DFT results

DFT (r2SCAN) predicts that Sr2Ti2As2OF2 [I4/mmm] has a nearest neighbours (Ti–O) of 2.02 Å, a nearest neighbours (Sr–F) of 2.47 Å and a nearest neighbours (Ti–As) of 2.70 Å.